Computed values

Compound, Symmetry, Method, Remark, Widening of HSE06's gap by G0W0 [eV]
HgZn3Te4, I-42m, derived from G0W0@HSE06, -, 0.33
PbPr2Si2Se8, "Cc, No. 9", derived from G0W0@HSE06, 4f levels left out, 0.64